Calculated properties

Crystal & Space group & System & Method & Remark & Result \\
\hline
alpha-Al2O3 & R-3c & Ca on Al's site next to interstitial Cu & r2SCAN & the host may rearrange around Ca_Al–Cu_i(-2) & ε(0/2−) − Ev 6.53 eV \\
AlCa₃P₃ & Pnma, no. 62 & lithium on the calcium site (LiCa), Wyckoff 4c, x = 0.27, y = 0.25, z = 0.29, in the chemical potential limit that most favors the defect & r²SCAN with HSE06 band edges & - & ΔEf(q = +1) with the Fermi energy at the VBM 0.95 eV; ΔEf(q = 0) with the Fermi energy at the VBM 1.04 eV; ΔEf(q = -1) with the Fermi energy at the VBM 1.40 eV \\
Ga₄Ir₅La₂ & Fmmm, no. 69 & - & r2SCAN & - & C11 281 GPa; C12 82.9 GPa; C13 131 GPa; C22 203 GPa; C23 113 GPa; C33 244 GPa \\
IrRhMnO₆ & P3̄1c, no. 163 & - & r²SCAN+U & - & ρλ product along the least favorable axis 35.4 ×10⁻¹⁶ Ω m²; current spin polarization 100 % \\
C₆H₁₈N₂O₆P₂ & P2₁/c, no. 14 & - & r²SCAN+rVV10 shifted to the HSE06 gap & - & optical absorption edge at 1 μm⁻¹ (direct transitions only) 7.79 eV; calculated energy difference ΔE (absorption onset minus band gap) 0.34 eV; optical absorption edge at 10 μm⁻¹ (direct transitions only) 8.21 eV; direct absorption coefficient at 589 nm 0.00 per μm; ideal solar cell efficiency for a 0.5 μm thick absorber with direct absorption only 0.0 % \\
Ba2Ca2Sb2O & I4/mmm & - & r²SCAN+rVV10 & - & energy above the convex hull 0.0 meV atom⁻¹; crystal binding energy relative to isolated atoms 4.39 eV per atom; ρ 4.86 g/cm^3; SOC-corrected formation energy -1.921 eV per atom \\
Sn₀.₅Pt₀.₅O₂ & P4₂/mnm, no. 136 & random substitutional alloy & r2SCAN & The cell didn't keep the structure that is given, since the atoms of one kind of site moved 0.13 Å together, so its values are those of a distorted form & mean atomic volume 11.4 Å3/atom \\
GaTiSc & P4/nmm, no. 129 & - & r2SCAN & - & bandwidth of the spin-wave dispersion 409 meV \\
Al₂GaY₃ & P3̄m1, no. 164 & - & r2SCAN & - & minimum Y–Al interatomic distance 3.09 Å; minimum Y–Ga interatomic distance 3.09 Å \\
NiMgF₄ & I4₁md, no. 109 & 300 K & r²SCAN+U & - & median mean free path of heat carriers 27 nm; median velocity of the phonons responsible for heat conduction 3.3 km/s; τ_median of heat-conducting phonons 7.8 ps \\
monoclinic gallium oxide & - & - & SCAN & - & elastic constant C33 364 GPa; elastic constant C44 59.1 GPa; elastic constant C66 98.0 GPa \\
InSiTe₃ & C2/m, no. 12 & electron carriers & r²SCAN + SOC & The undoped crystal's own electrons and holes change the coefficient by 10 μV/K or more up to 10¹⁸ per cm³ at 600 K and up to 10¹⁹ at 900 K, and the second set's often at heavier doping and lower temperature too. Those values hang on the gap, and on giving electrons and holes the same relaxation time. r2SCAN usually makes a gap too narrow. HSE06 gives these bands a gap of 0.91 eV & peak relaxation-time-normalized power factor at 300 K 8.4 ×10¹⁰ W/(m K² s); peak relaxation-time-normalized power factor at 600 K 24 ×10¹⁰ W/(m K² s); peak relaxation-time-normalized power factor at 900 K 39 ×10¹⁰ W/(m K² s) \\